Computed values

We ran r2SCAN+D3 on monoclinic FeTe2O5Br in P2_1/c and found that its cell volume (Z = 8) is 1200 Å³.
We ran r2SCAN meta-GGA on orthorhombic Ca2FeP2 in Ibam and found that its volume of the unit cell is 429.4 Å³ and its number of atoms in the cell is 20.
When orthorhombic Ba3Ge2Si2 in Immm is calculated with PET-OMat-S (machine-learned potential), the volume of the unit cell (14 atoms) is 422.0 Å³.
We ran DFT (PBEsol) on Cd2LaSbO6 in R-3 and found that its cell volume V (hexagonal axes) is 421.2 Å³ and its number of atoms in the cell is 30.
When orthorhombic LaTiSi2 in Pmn2_1 is calculated with DFT-LDA, the unit cell volume is 150.0 Å³, the number of atoms in the cell is 8 and the volume per atom is 18.75 Å³.
We ran DFT (PBEsol) on rhombohedral CdMgAsI in R3m and found that its cell volume (hexagonal axes, 12 atoms) is 386.9 Å³.
When orthorhombic CsAuZnSe2 in Cmme is calculated with DFT (PBEsol), the conventional cell volume is 559.6 Å³ and the number of atoms in the cell is 20.
When MoGaAl4 in C2221 is calculated with r2SCAN meta-GGA, the volume of the unit cell is 363.6 Å³ and the number of atoms in the cell is 24.